DFT results

When CdGaON [Pca21] is calculated with r2SCAN meta-GGA, the mean Bader basin volume (Cd) is 16.6 Å³, the mean Bader basin volume (Ga) is 9.3 Å³, the mean Bader basin volume (O) is 13.7 Å³ and the mean Bader basin volume (N) is 14.1 Å³. When interstitial Cu in antifluorite Na2Se [Fm-3m] is calculated with r2SCAN+rVV10 with HSE06 band edges (remark: further charges may be stable), the unpaired electrons (charge +2) is 1, the unpaired electrons (charge +1) is 0.00 and the unpaired electrons (charge 0) is 1. We ran r2SCAN meta-GGA on Sr₄Ag₃Au [Pmm2, no. 25] and found that its unscreened plasma energy of free electrons is 4.16 eV, its least unscreened plasma energy over polarisations is 3.44 eV, its plasmonic quality −ε1/ε2 at 633 nm is 0.72, its sunlight absorbed by an opaque piece is 36 %, its daylight through a 10 nm film is 44 % and its mean interband ε2 from 800 to 2500 nm is 25. We ran HSE06 hybrid DFT on H on O's site in monoclinic HfO2 [P21/c] (site 4e at 0.43 0.17 0.66) and found that its zero phonon line (hole capture at charge 0) is 5.25 eV, its relaxation energy (hole capture at charge 0) is 0.97 eV, its mean phonon energy (hole capture at charge 0) is 66 meV, its lower bound on the Huang Rhys factor (hole capture at charge 0) is 14.6, its classical barrier to nonradiative capture (hole capture at charge 0) is 4.74 eV and its emission peak if radiative (hole capture at charge 0) is 4.28 eV.